Simulation summary

compound, space group, system, method, remark, result
HgSe, Pnma, "-2.25% biaxial strain in the (100) plane, other dimensions held", LDA, -, energy relative to the unstrained structure 8.155 meV per atom; mean in-plane stress σ∥ (positive = tensile) -2.415 GPa
orthorhombic Bi₂Al₄O₉, Pbam, "Zn substituting for Bi, 1 in 4", r2SCAN, -, substitutional energy 1.97 eV
monoclinic Ti₂VSe₄, Cm, -, r2SCAN, -, elastic modulus c46 6.8 GPa
hexagonal SrNi₂Al, P6₃/mmc, -, r2SCAN, -, principal component of the electric field gradient at the strontium site -10.4 ×10²¹ V/m²; Sr-site field-gradient asymmetry parameter 0.00; magnitude of e²qQ/h at the Sr site 77.0 MHz; highest zero-field quadrupole resonance frequency of the Sr nuclei 12.8 MHz; principal component of the electric field gradient at the nickel site 3.68 ×10²¹ V/m²; Ni-site field-gradient asymmetry parameter 0.00
monoclinic Na₉GdGe₄S₁₂, C2, 155Gd Mössbauer spectrum, r2SCAN, -, gadolinium isomer shift δIS (rel. to source in SmPd₃ matrix) 0.49 mm/s; Mössbauer quadrupole coupling of gadolinium -2.48 mm/s; principal component of the electric field gradient at the gadolinium site -5.64 ×10²¹ V/m²; Gd-site field-gradient asymmetry parameter 0.74
Y2ZrSe5, Pnma, -, r²SCAN shifted to the HSE06 gap, -, computed excess of the optical onset over the energy gap 0.40 eV; direct optical absorption onset E_onset at 10 μm⁻¹ 2.50 eV; coefficient of direct absorption for 589 nm light 1.3 per μm; theoretical maximum power conversion efficiency of a 0.5 μm thick solar cell from direct absorption 18.5 %
Ta₂Te₃(20-1) on SrMg(110), -, -, r²SCAN+rVV10, -, work of interfacial separation 1.16 J m-2; smallest cross-interface atomic separation 2.94 Å; junction contact potential 1.89 eV
orthorhombic BaAl₂Si₂(001) surface, Pnma, -, r2SCAN, "on (001), N next to Al and Ba, H to Si", "E_ads(dissociated NH₃, adjacent fragments, r2SCAN) -1.32 eV"
orthorhombic LiLa₂ThS₅, Cmc2₁, -, r2SCAN, -, computed band-gap energy (incl. SOC) 0.00 eV
amorphous Y0.9Mg0.1O1.45 on 4H-SiC, -, -, r2SCAN, a learned potential made the glass, gate dielectric density 4.702 g/cc; high-frequency dielectric constant of the insulator 3.643
monoclinic Rb₂NaInI₄, P2/m, -, r²SCAN+rVV10, -, centre of gravity of the occupied I 5p states with respect to the top of the valence band -1.88 eV
orthorhombic Y₃SbTe₂, Immm, -, HSE06, -, computed bandgap 0.00 eV
CsSb2, C2/m, -, r²SCAN+rVV10, -, ΔE_hull 39 meV per atom; E_coh per atom 2.53 eV/atom; calculated density 5.25 g/cc; ΔHf (incl. SOC) -0.413 eV/atom
monoclinic Ti₉SnO₂₀, C2/m, -, r2SCAN, -, principal component of the electric field gradient at the tin site -3.99 ×10²¹ V/m²; Sn-site field-gradient asymmetry parameter 0.53
CaAl12O19, P63/mmc, holes, r²SCAN with spin–orbit coupling, -, Seebeck coefficient at room temperature and a carrier concentration of 1e+18 cm⁻³ 569 μV/K; Seebeck coefficient at room temperature and a carrier concentration of 1e+19 cm⁻³ 371 μV/K; Seebeck coefficient at room temperature and a carrier concentration of 1e+20 cm⁻³ 173 μV/K; Seebeck coefficient at room temperature and a carrier concentration of 1e+21 cm⁻³ 15 μV/K
monoclinic Nb₂V₂W₃, C2/m, -, r2SCAN, -, elastic modulus c44 43.7 GPa; elastic modulus c55 65.8 GPa; elastic modulus c66 55.6 GPa; elastic modulus c15 -19.9 GPa; elastic modulus c25 -1.3 GPa; elastic modulus c35 28.4 GPa
hexagonal LaHfAu₂Ga₂, P-6m2, -, r2SCAN, -, principal component of the electric field gradient at the lanthanum site -6.98 ×10²¹ V/m²; La-site field-gradient asymmetry parameter 0.00; magnitude of e²qQ/h at the La site 34.8 MHz; highest zero-field quadrupole resonance frequency of the La nuclei 7.45 MHz; Hf-site field-gradient asymmetry parameter 0.00
tetragonal Y₂Pd₅Sn₂, P4/mmm, -, r2SCAN, -, principal component of the electric field gradient at the tin site 9.73 ×10²¹ V/m²; Sn-site field-gradient asymmetry parameter 0.00
rhombohedral YSc₃Ni₄, R-3m, -, r2SCAN, -, elastic modulus c11 167 GPa; elastic modulus c12 74.5 GPa; elastic modulus c13 85.2 GPa; elastic modulus c33 88.5 GPa; elastic modulus c44 49.3 GPa; elastic modulus c14 1.3 GPa
monoclinic BiSb₃O₉, P2₁/m, Pb substituting for Bi, HSE06, -, (+/0) level relative to the valence band maximum 0.82 eV; (+/0) level's depth below the conduction band minimum 2.86 eV; (0/−) level relative to the valence band maximum 0.98 eV; (0/−) level's depth below the conduction band minimum 2.70 eV
monoclinic NaH₂AsO₄·H₂O, P2₁/m, holes, HSE06 with spin–orbit coupling, "The holes are so heavy that they may hop rather than move in bands, which the calculation assumes", Seebeck coefficient at 600 K and a carrier concentration of 1e+18 cm⁻³ 837 μV/K; Seebeck coefficient at 600 K and a carrier concentration of 1e+19 cm⁻³ 639 μV/K; Seebeck coefficient at 600 K and a carrier concentration of 1e+20 cm⁻³ 441 μV/K; Seebeck coefficient at 600 K and a carrier concentration of 1e+21 cm⁻³ 242 μV/K
monoclinic TiP₄O₁₂, C2/c, -, r2SCAN, -, principal component of the electric field gradient at the titanium site -2.90 ×10²¹ V/m²; Ti-site field-gradient asymmetry parameter 0.65; magnitude of e²qQ/h at the Ti site 17.3 MHz; highest zero-field quadrupole resonance frequency of the Ti nuclei 3.54 MHz
cubic VMnIn₂, F-43m, -, PBEsol+DMFT, -, largest lasting magnetic moment of any d shell in the paramagnetic regime 3.638 μB; largest unscreened (instantaneous) d-shell local moment 3.746 μB
V₃B₄(001) on NbP(001), -, -, r²SCAN+rVV10, -, smallest cross-interface atomic separation 2.35 Å